Cs2IrOCl5 (Cmcm, no. 63), gap: HSE06, wavelength: 589, thickness: 500 / r²SCAN / computed Kane energy E_P of the lowest direct interband transition: 0.00 eV
LiAgMgGeTe4 (I-4, no. 82), gap: HSE06, wavelength: 248, thickness: 500 / r²SCAN / computed Kane energy E_P of the lowest direct interband transition: 1.83 eV
LiScGeS4 (Pnma), gap: G0W0, wavelength: 589, thickness: 500 / r²SCAN / computed Kane energy E_P of the lowest direct interband transition: 0.00 eV
TiV2O4 (P-1) / r2SCAN+U / computed Kane energy E_P of the lowest direct interband transition: 0.02 eV / computed blueshift of the optical absorption onset from the electronic band gap: 0.13 eV / optical birefringence at 589 nm: 1.821 / n at 589 nm: 2.39
chalcopyrite MgSiAs2 (I-42d, no. 122) / r2SCAN+rVV10 / computed Kane energy E_P of the lowest direct interband transition: 0.00 eV
MgCN2 (R-3m, no. 166) / r²SCAN / computed Kane energy E_P of the lowest direct interband transition: 0.00 eV